Computed values

formula	symmetry	system	method	remark	lowest optical-branch frequency at the BZ center (negative for an imaginary mode) [cm-1]
tetragonal ordered Zr0.25Ti0.75Se2	P-4m2, No. 115	-	SevenNet-l3i5 (machine-learned potential)	-	-102.6
Cd2SeTe	P-4m2	+1% biaxial strain in the (001) plane	Stillinger-Weber (force field)	-	88.24
tetragonal InAl2NAs2	I-4m2, No. 119	-	PET-OMat-S+D3(BJ) (machine-learned potential)	-	52.86
tetragonal ordered MoGe0.5Si1.5	P4mm, No. 99	-	PET-MAD-S 1.6 (machine-learned potential)	-	166.0
orthorhombic K2PbPCl	Cmmm, No. 65	-	SevenNet-l3i5 (machine-learned potential)	doubtful: it relaxed to a cell whose proportions differ from the given one's by over 8%	-56.82
rhombohedral ZrSn3S8	R-3m, No. 166	+0.75% equibiaxial strain in (0001)	r2SCAN	-	25.80
hexagonal cadmium(II) sulfide	P63/mmc, No. 194	-	PBEsol	-	58.94
In2BPAs2	I-4m2	-	PBEsol	-	48.13